crystal & space group & theory & result \\
\hline
AuTe2Br & Cmcm & rev-vdW-DF2 & volume of the unit cell 458.4 Å³; number of atoms in the cell 16 \\
NbO2 & I41/a & DFT (PBEsol) & volume of the unit cell (Z = 16) 552.1 Å³ \\
Ge$_{3}$Si$_{4}$C$_{3}$ & Cm & DFT (PBEsol) & volume of the unit cell (Z = 2) 282.3 Å³ \\
NiMn2ReO6 & R3 & r²SCAN+U & volume of the unit cell (hexagonal axes, Z = 3) 329.1 Å³; volume per atom 10.97 Å³ \\
K-struvite (KMgPO$_{4}$·6H$_{2}$O) & - & r2SCAN meta-GGA & volume of the unit cell (50 atoms) 464.0 Å³; volume per atom 9.280 Å³ \\
Pt3LiPd & Cm & DFT (PBEsol) & volume of the unit cell (Z = 2) 143.7 Å³; volume per atom 14.37 Å³ \\
VAl & P$\bar{6}$m2 & MACE-MPA-0 (machine-learned potential) & volume of the unit cell (Z = 1) 29.24 Å³ \\
Ba8Bi4O3 & I4/mmm & r²SCAN+rVV10 & volume of the unit cell 1049 Å³; number of atoms in the cell 30 \\
Mn ferrite & P3m1 & r²SCAN+U+rVV10 & volume of the unit cell (Z = 1) 81.41 Å³ \\
tricobalt phosphide & I$\bar{4}$ & SevenNet-l3i5 (machine-learned potential) & volume of the unit cell (Z = 8) 346.5 Å³ \\
Zn$_{3}$FeHf$_{2}$ & R$\bar{3}$m & DFT (PBEsol) & volume of the unit cell (hexagonal axes, Z = 3) 270.9 Å³; volume per atom 15.05 Å³ \\
galena (PbS) & Fm-3m & DFT (PBEsol) & volume of the unit cell 204.8 Å³; number of formula units Z 4 \\
IrWO$_{4}$ & P2$_{1}$/c & PET-OMat-S (machine-learned potential) & volume of the unit cell 138.7 Å³; number of atoms in the cell 12 \\
cesium hexachloropalladate & Fm$\bar{3}$m & r²SCAN+rVV10 & volume of the unit cell (36 atoms) 1035 Å³ \\
CuMg$_{3}$Ba & Pm$\bar{3}$m & r2SCAN meta-GGA & volume of the unit cell 134.8 Å³; number of formula units Z 1; volume per atom 26.97 Å³ \\
PtNb$_{7}$ & R$\bar{3}$m & r2SCAN meta-GGA & volume of the unit cell (hexagonal axes) 841.9 Å³; number of formula units Z 6 \\